Computed values

At the HSE06+SOC level, positive charge carriers (holes) in In₂Si₂O₇ (Fd3̄m) shows a Seebeck coefficient (1e+18 cm⁻³ doping, 900 K) of 848 μV/K, a Seebeck coefficient (1e+19 cm⁻³ doping, 900 K) of 650 μV/K, a Seebeck coefficient (1e+20 cm⁻³ doping, 900 K) of 451 μV/K and a Seebeck coefficient (1e+21 cm⁻³ doping, 900 K) of 251 μV/K.
At the DFT-r2SCAN level, ErPtAs (P63/mmc) shows an enthalpy of formation of -1.37 eV/atom.
According to r2SCAN+rVV10, rubidium lanthanum cadmium sulfide (RbLaCdS₃) (Cmcm) has a calculated lowest direct bandgap of 2.94 eV.
According to PET-OMat-S+D3(BJ) (machine-learned potential), a 2D form of sodium hafnium iodide (Na₂HfI₆) (R3̄) (3-layer) has an energy of cleavage of 0.22 J m⁻².